Simulation summary

1. CeCoOs in #74: r2SCAN meta-GGA plasma frequency 3.03 eV, root-mean-square Fermi velocity 2.35 ×10⁵ m/s, ρλ 14.3 ×10⁻¹⁶ Ω m², minimum plasma frequency 2.33 eV, maximum plasma frequency 3.92 eV, ρ × λ (best axis) 9.77 ×10⁻¹⁶ Ω m²
2. ScAgAl in #189: r2SCAN meta-GGA plasma frequency 2.93 eV, root-mean-square Fermi velocity 4.48 ×10⁵ m/s, ρλ 27.3 ×10⁻¹⁶ Ω m², minimum plasma frequency 1.24 eV, maximum plasma frequency 4.76 eV, ρ × λ (best axis) 10.9 ×10⁻¹⁶ Ω m²